Computed values

Within r²SCAN, Cs2ThIBr5 (Cm) is found to have a cell volume V of 747.1 Å³ and a number of atoms in the cell of 18. Within HSE, AgGaGeSe$_4$ (I$\bar{4}$) is found to have a cell volume V (Z = 2) of 361.0 Å³. Within GGA-PBEsol, Cd$_2$SeTe (P$\bar{4}$m2) is found to have a cell volume V of 124.6 Å³, a number of formula units Z of 1 and a volume per atom of 31.15 Å³. Na$_2$CdBr$_4$ (Cmmm) was studied in PET-OMAD-S (machine-learned potential), where its cell volume V (14 atoms) equals 408.8 Å³. Within r2SCAN+U, LiNi2CrO4 (P-1) is found to have a cell volume V (Z = 2) of 143.2 Å³. Within MACE-MPA-0 (machine-learned potential), Y4O3S3 (Pm) is found to have a cell volume V (Z = 1) of 197.9 Å³. KLiZrF$_6$ (P$\bar{3}$1c) was studied in GGA-PBE, where its cell volume V (Z = 2) equals 303.3 Å³. Within r2SCAN+SOC, CsAg$_2$Cl$_2$I (P2$_1$/m) is found to have a cell volume V of 398.9 Å³ and a number of formula units Z of 2.